DFT results

| Formula | Symmetry | Case | Functional | Remark | Result |
|---|---|---|---|---|---|
| Zr₁₁Co₄Ga₉ | Cmmm | - | r²SCAN | - | product of resistivity and electron mean free path along the least favourable axis 89.0 ×10⁻¹⁶ Ω m² |
| Zr₄O₅N₂ | I4cm | - | r²SCAN | - | rms atomic displacement of zirconium per Cartesian direction at 298 K 0.056 Å; rms atomic displacement of oxygen per Cartesian direction at 298 K 0.070 Å; rms atomic displacement of nitrogen per Cartesian direction at 298 K 0.063 Å |
| NaC₂Se₂ | C2/m | - | GGA-PBEsol | - | mean distance between the Se site and its first-shell neighbors 1.807 Å |
| Cu₃VSeS₃ | R3m | free holes | HSE06 + spin-orbit coupling | - | highest power factor normalised by the relaxation time at 300 K with a Seebeck coefficient of magnitude no less than 100 microvolts per K 13 ×10¹⁰ W/(m K² s) |
| beta-LiAsSe₂ | - | As on the Li site (As_Li), in the growth regime where the defect forms most readily | r2SCAN with HSE06 band edges | further charges may be stable | midgap formation energy 0.59 eV |
| AlSb/In0.6875Ga0.3125As on AlP0.3125Sb0.6875(001) | - | - | HSE06 + spin-orbit coupling | - | ΔEc (In₀.₆₈₇₅Ga₀.₃₁₂₅As relative to AlSb) -1.106 eV; ΔEv (AlSb relative to In₀.₆₈₇₅Ga₀.₃₁₂₅As) 0.381 eV; theoretical energy gap of AlSb 1.185 eV; theoretical energy gap of In₀.₆₈₇₅Ga₀.₃₁₂₅As 0.459 eV |
| GdTiₓMn₁₋ₓO₃ (x = 0.25) | Pnma | substitutionally disordered alloy | r2SCAN+U | - | alloy formation energy relative to the end members -40.6 meV/atom; Ω (regular solution model) -1.083 eV per shared site; net spin moment ms 0.75 μ_B/atom; crystallographic density Dx 7.29 g cm⁻³; volume expansion relative to Vegard's rule 0.6 % |
| Ca₃LaP₃ | P2₁3 | temp. 300 K | r²SCAN | - | upper cut-off frequency enclosing 50% of the integrated spectral thermal conductivity κ(ω) for 100 nm grains 55 cm-1; upper cut-off frequency enclosing 90% of the integrated spectral thermal conductivity κ(ω) for 100 nm grains 200 cm-1 |
| Th7Ir3 | P63mc | - | r²SCAN | - | avg. Bader vol. (Th) 27.3 Å3; avg. Bader vol. (Ir) 28.7 Å3 |
| C24H28B2CaN16O2 | P-1 | (011) surface, ending in H (out of C2H2N) over CHN (out of C3H3N), half a plane of C2N2, C2H2 (out of C3H3N), H, H, C2H2, C2HN (out of C2H2N) and N, from the bulk band edges | HSE | - | surface electron affinity χ 1.6 eV |
| Cs₂RbOsO₄ | C2 | - | r²SCAN | - | Weiss constant θ 1.1 K |
| RbK3(TeO3)2 | P321 | - | r²SCAN | - | energy above the hull (EAH) 13 meV/atom; E_coh per atom 3.69 eV/atom; crystallographic density Dx 3.61 g cm⁻³; DFT+SOC formation energy -1.611 eV/atom |
| C18H26K2N2O4S4 | P-1 | - | r2SCAN+rVV10 | - | elastic stiffness C11 25.3 GPa; elastic stiffness C12 12.7 GPa; elastic stiffness C13 6.9 GPa; elastic stiffness C22 30.1 GPa; elastic stiffness C23 11.8 GPa; elastic stiffness C33 40.5 GPa |
| C₉H₁₂ClN₃O₄ | P-1 | - | r2SCAN+rVV10 | - | avg. Bader vol. (C) 8.7 Å3; avg. Bader vol. (H) 4.2 Å3; avg. Bader vol. (O) 16.1 Å3; avg. Bader vol. (N) 11.0 Å3; avg. Bader vol. (Cl) 33.2 Å3 |
| Nb₄VMn₅ | P4/mmm | - | AM05 | - | DOS near EF (about ±0.2 eV) 0.381 states/eV per atom |
| Ba₂Cu₄Te₄O₁₁Cl₄ | P-1 | - | r2SCAN+U | - | avg. Bader vol. (Ba) 23.2 Å3; avg. Bader vol. (Cu) 12.8 Å3; avg. Bader vol. (Te) 19.3 Å3; avg. Bader vol. (Cl) 28.7 Å3; avg. Bader vol. (O) 14.0 Å3 |